Zn<sub>2</sub>CdSe<sub>3</sub> [Cmc2<sub>1</sub>, No. 36] by MACE-MPA-0+D3(BJ) (machine-learned potential) => cell volume 592.8 Å³, number of formula units Z 4
NaLi<sub>2</sub>NbO<sub>4</sub> [Pmn2<sub>1</sub>, No. 31] by r2SCAN meta-GGA => unit cell volume 199.0 Å³, number of atoms in the cell 16
CN<sub>2</sub>S<sub>2</sub>Br<sub>2</sub> [P2<sub>1</sub>/m, No. 11] by r²SCAN+D4 => unit-cell volume 302.0 Å³, number of formula units Z 2
alpha-quartz SiO<sub>2</sub> by MACE-MPA-0 (machine-learned potential) => unit cell volume 120.4 Å³, number of atoms in the cell 9, volume per atom 13.37 Å³
Ta4NbCr3C4 [Pm] by PET-OMat-S (machine-learned potential) => volume of the unit cell (12 atoms) 150.2 Å³, volume per atom 12.51 Å³
WVC<sub>2</sub> [P31m, No. 157] by rev-vdW-DF2 => unit-cell volume 126.1 Å³, number of atoms in the cell 12
NdTa<sub>7</sub>O<sub>19</sub> [P1, No. 1] by HSE06 hybrid DFT => conventional cell volume 362.6 Å³, number of atoms in the cell 27, volume per atom 13.43 Å³
Mg<sub>2</sub>PbSnSe<sub>4</sub> [Pmm2, No. 25] by DFT (PBEsol) => volume of the conventional unit cell (Z = 1) 193.2 Å³